[PBEsol] AlBAs2 (P-4m2): unit cell volume = 72.16 Å³, number of atoms in the cell = 4, volume per atom = 18.04 Å³
[r²SCAN] ordered Sn0.3Ge0.1Si0.6 (R3m): cell volume V (hexagonal axes, 30 atoms) = 735.8 Å³